First-principles data

According to HISS, Hg3ZnSTe3 (space group R3m) has a mean atomic volume of 30.5 A^3/atom.

At the r²SCAN level, K4Ca(CN2)3 (space group #229) shows a mean atomic volume of 15.9 A^3/atom.